* Sr3Hg2SnGe in No. 15: PET-MAD-S 1.6 (machine-learned potential) volume of the unit cell 873.3 Å³, number of atoms in the cell 28
* La3Ag2Sn4 in No. 12: DFT (r2SCAN) volume of the unit cell (Z = 2) 496.8 Å³, volume per atom 27.60 Å³